Computed values

We ran r2SCAN meta-GGA on a (100)-oriented surface of orthorhombic HfSrO3 (Pnma, No. 62) (terminated by 2 O, with SrO beneath) and found that its outward relaxation of surface O atoms relative to the slab center is -0.34 Å.

We ran r2SCAN meta-GGA on Mn3WZr2 (R-3m, No. 166) and found that its m(Zr) is -0.59 μB, its m(W) is -0.57 μB and its m(Mn) is 2.28 μB.

We ran r2SCAN+rVV10 on Ba6Sb2AsTe (P2_1/c, No. 14) and found that its total m_s (with SOC) is 0.96 μB per formula unit.

When Ga2MnSe4 (I-42m, No. 121) (temperature: 600 K) is calculated with r2SCAN meta-GGA, the phonon frequency at which cumulative κ_lat reaches 50% of the total is 38 1/cm and the phonon frequency at which cumulative κ_lat reaches 90% of the total is 87 1/cm.

When NiAgI4 (C2, No. 5) is calculated with DFT (PBEsol), the largest local spin magnetic moment μ_spin is 1.113 μB.

We ran r2SCAN meta-GGA on Zr6N5 (C2/m, No. 12) and found that its room-temperature resistivity is 42.0 μΩ-cm.

When Ga3Co7 (C2/m, No. 12) is calculated with r2SCAN meta-GGA, the average QTAIM charge of Co is -0.10 e and the average QTAIM charge of Ga is 0.24 e.

Experimentally, Au on SiO2 (amorphous) has a Schottky barrier for electrons of 4.1 eV (film, metal Fermi level to SiO2 conduction band edge). We ran r2SCAN+rVV10 with HSE06 band edges on SiO2 (101) [P4_12_12] contacted by cubic Au (111) (remark: this method failed a lab check: a barrier's change between two metals on one substrate) and found that its E_c − E_F at the interface is 3.77 eV and its E_F − E_v at the interface is 3.79 eV.

We ran r2SCAN meta-GGA on Fe4Ir3Pd (Pmmm) and found that its minimum iron–iridium bond distance d_min is 2.58 Å and its minimum iron–palladium bond distance d_min is 2.62 Å.

When CuRhBaSb2 (P4/nmm, No. 129) is calculated with r2SCAN meta-GGA, the imaginary dielectric function ε_2 (interband only) at 3 eV is 8.4 and the imaginary dielectric function ε_2 (interband only) at 5 eV is 8.5.

We ran r2SCAN+rVV10 on SrIn(BF4)F2 (P1) and found that its elastic constant C45 is -3.5 GPa, its elastic constant C46 is 0.8 GPa and its elastic constant C56 is 2.2 GPa.

We ran r2SCAN+rVV10 on the (10-14) surface of Th2CSb (R-3m) and found that its work function Φ is 3.30 eV.

We ran r2SCAN+U+rVV10 on VBr2Cl (Cmcm) and found that its calculated bandgap is 1.34 eV.

We ran HSE06 hybrid DFT on the (10-10) surface of TaZn3 (P63/mmc) (11.9 Å film) and found that its work function Φ is 4.41 eV.

When CaPt3P (I4mm) is calculated with r2SCAN meta-GGA, the mean Bader atomic volume of calcium is 12.3 Å3, the mean Bader atomic volume of platinum is 20.5 Å3 and the mean Bader atomic volume of phosphorus is 13.3 Å3.

We ran r2SCAN meta-GGA on Ta2HfN (P4/nmm, No. 129) and found that its real part of the dielectric constant at a wavelength of 633 nm is -8.3 and its imaginary relative permittivity (2nk) at 633 nm is 14.